1. tetragonal In2TeS2 in I4_1md, #109, (211) slab: r²SCAN+rVV10 (remark: may be polar) surface formation energy 0.60 J m⁻²
2. Ir3Au in Cmmm, on the lattice of Pt3Au: DFT (LDA) density of states within about 0.2 eV of the Fermi energy 1.540 states/eV per atom
3. CuSn on amorphous HfO2: DFT (r2SCAN) (remark: a learned potential made the glass; this method failed a lab check: effective work function on HfO₂) effective work function 4.31 eV
4. AgAlO2(11-20) (P6_3/mmc) grown on ScAlN2(100) (Pmc2_1) [wurtzite (11-20)]: r²SCAN+rVV10 interface separation energy 2.24 J m⁻², shortest interfacial contact distance 1.95 Å, interface dipole (ID) 1.46 eV
5. trigonal CsHgScBr6 in P312, #149: r²SCAN+rVV10 energy separation between the two highest valence bands 0.00 eV
6. triclinic LiFe(AsO4)(CO3) in P1, #1: r²SCAN+U separation of the two highest valence bands in the VBM spin channel 0.11 eV
7. rhombohedral BaTa2O3(PO4)2 in R-3m, #166: r²SCAN shifted to the HSE06 gap static refractive index n(0) 1.81, clamped-ion dielectric permittivity ε(∞) 3.27, refractive index at 589 nm 1.84, long-wavelength refractive-index anisotropy 0.010, birefringence at 589 nm 0.019, Abbe's number 31
8. CuAl2Se3S in P1: DFT (r2SCAN) volume dependence of the magnetic moment, ∂ln m/∂ln V 0.25, hydrostatic bulk modulus 39.6 GPa
9. orthorhombic BaSi6ON8 in Imm2, #44: DFT (r2SCAN) largest thickness-shear coupling k² 2.3 %, highest transverse thin-film piezoelectric coefficient e_31,f 0.84 C/m2, (e_31,f²/ε)_max 6.9 GPa
10. orthorhombic Na2CuP in Cmcm, #63: DD-r²SCANH with spin-orbit coupling theoretical energy band gap 1.39 eV
11. rhombohedral Sc2MgB6 in R-3m, #166: DFT (r2SCAN) modulus of rigidity (G) 176 GPa, Young's modulus of elasticity 399 GPa
12. monoclinic NaCdF4 in P2_1/c, #14: r²SCAN shifted to the HSE06 gap static refractive index n(0) 2.16, clamped-ion dielectric permittivity ε(∞) 4.68, refractive index at 589 nm 2.15, long-wavelength refractive-index anisotropy 0.236, birefringence at 589 nm 1.886, energy at which direct absorption first reaches 1 per micrometre 1.54 eV
13. monoclinic MgGeSe3 in P2_1/m, #11: r²SCAN+rVV10 ΔE_hull 92 meV atom⁻¹, cohesion energy 3.49 eV/atom, density 4.27 g/cm³
14. Y2ScN3 in Immm: DFT (r2SCAN) atomic volume 13.6 Å3/atom
15. HfMoC2 in P63/mmc: DFT (r2SCAN) bulk modulus B 305 GPa
16. monoclinic Cu2CdSiTeSe3 in Cm, #8: DFT (r2SCAN) modulus of rigidity (G) 25.2 GPa, Young's modulus of elasticity 66.8 GPa, lateral contraction ratio ν 0.32, density 5.53 g/cm³, hydrostatic bulk modulus 62.8 GPa, A_U 0.86